DFT results

r²SCAN gives Al1 C1 La1 N2 O2 [P3m1] a cell volume V (Z = 1) of 92.22 Å³. MACE-MPA-0 (machine-learned potential) predicts that Au2 K1 Na1 [P4/mmm] has a cell volume V of 108.0 Å³ and a number of formula units Z of 1. r2SCAN+rVV10 gives As2 S3 Tm3 [Amm2] a cell volume V (Z = 2) of 319.8 Å³ and a volume per atom of 19.99 Å³. PET-MAD-S 1.6 (machine-learned potential) predicts that zinc-blende TaN [F-43m] has a cell volume V (8 atoms) of 105.8 Å³. r²SCAN gives Ag2 Cd1 S1 Sn1 Te3 [Cm] a cell volume V of 501.0 Å³ and a number of atoms in the cell of 16. r²SCAN gives Gd3 Tl5 [Cmcm] a cell volume V (32 atoms) of 870.4 Å³. HSE predicts that Ag2 As2 Mg1 Zn1 [P-4m2] has a cell volume V of 121.9 Å³ and a number of atoms in the cell of 6. r²SCAN gives scandium phosphate [I-4] a cell volume V of 260.0 Å³ and a number of formula units Z of 2. r2SCAN+U gives Ag2 Fe1 O6 Te1 [R-3] a cell volume V (hexagonal axes) of 345.6 Å³ and a number of atoms in the cell of 30. GGA-PBE gives Al1 As4 Ga3 [P3m1] a cell volume V (8 atoms) of 189.6 Å³. r2SCAN+U+rVV10 predicts that MnPtI4 [P42/mcm] has a cell volume V of 497.2 Å³, a number of formula units Z of 2 and a volume per atom of 41.43 Å³. HSE12s gives Al3 C3 Sc1 [P63/mmc] a cell volume V of 160.3 Å³ and a number of atoms in the cell of 14. MACE-MPA-0 (machine-learned potential) predicts that Ir1 Mg1 Mn2 [Ama2] (remark: not the ground state) has a cell volume V (Z = 4) of 234.2 Å³. rSCAN predicts that Ca2SeTe [P4/mmm] has a cell volume V (4 atoms) of 117.8 Å³ and a volume per atom of 29.46 Å³. r²SCAN predicts that CaPd6Sn4 [P-6m2] has a cell volume V of 211.5 Å³, a number of atoms in the cell of 11 and a volume per atom of 19.23 Å³. r²SCAN predicts that GdMnAu2 [R-3m] has a cell volume V (hexagonal axes) of 252.0 Å³ and a number of formula units Z of 3. r2SCAN+rVV10 predicts that Li1 S6 Tl2 U2 [C2/m] has a cell volume V (22 atoms) of 600.6 Å³. SevenNet-l3i5 (machine-learned potential) predicts that MgZn2Se3 [I-4m2] has a cell volume V of 297.1 Å³ and a number of formula units Z of 2. HSE gives Fe1 Ru3 Sc4 [Im-3m] (remark: doubtful) a cell volume V (Z = 2) of 268.2 Å³. GGA-PBEsol predicts that Ni2 Si2 Zr1 [I4/mmm] has a cell volume V (Z = 2) of 134.2 Å³. r2SCAN+rVV10 gives U(C2O4)2·2H2O [C2/c] a cell volume V of 805.6 Å³, a number of atoms in the cell of 76 and a volume per atom of 10.60 Å³. PBE+U predicts that MgZn3O4 [Pmm2] has a cell volume V of 91.75 Å³ and a number of formula units Z of 1. r²SCAN gives Ba1 Pd1 Sr2 [Pnna] a cell volume V (Z = 4) of 744.6 Å³ and a volume per atom of 46.54 Å³. r2SCAN+rVV10 predicts that CsTbO2 [P63/mmc] has a cell volume V of 147.4 Å³ and a number of atoms in the cell of 8.